DFT results

[DFT-r2SCAN] trigonal Hg2ZnS3 in P3m1, no. 156: mass per unit volume = 6.539 g/cc, mean NN distance = 2.440 angstrom, length of lattice vector a = 4.046 angstrom, length of lattice vector c = 10.08 angstrom, ⟨d_NN⟩ (S site, 4-fold coordination) = 2.496 angstrom